compound & space group & method & HSE06 Abbe number & ε$_{∞}$ (HSE06-IPA) & α at 193 nm based on the HSE06 electronic structure [per μm] \\
\hline
KGdS2 & R-3m & HSE06 with independent particles & 16.2 & 4.54 & 60.77 \\